Simulation summary

| Compound | Symmetry | Method | Result |
|---|---|---|---|
| AlRhMnNb | F-43m, #216 | DFT (LDA) | unit cell volume 216.7 Å³; number of atoms in the cell 16 |
| TiZrPb2N4 | P4mm, #99 | r²SCAN+rVV10 | volume of the unit cell (8 atoms) 122.3 Å³; volume per atom 15.28 Å³ |
| α-cristobalite GeO2 | P4_12_12, #92 | AM05 | cell volume V (Z = 4) 186.3 Å³ |
| Tl2TeBr2Cl4 | I4/m, #87 | r²SCAN+rVV10 | unit cell volume (Z = 2) 528.8 Å³ |
| Mn2CuNaO6 | R3, #146 | r²SCAN+U | conventional cell volume (hexagonal axes, 30 atoms) 362.4 Å³ |
| YSc2InN4 | P2/m | DFT (PBE) | conventional cell volume 101.8 Å³; number of atoms in the cell 8 |
| SnAl2In | Fm-3m, #225 | LAK | cell volume V (Z = 4) 359.3 Å³ |
| Mo3ScB4 | Amm2, #38 | DFT (r2SCAN) | unit cell volume 171.2 Å³; number of atoms in the cell 16; volume per atom 10.70 Å³ |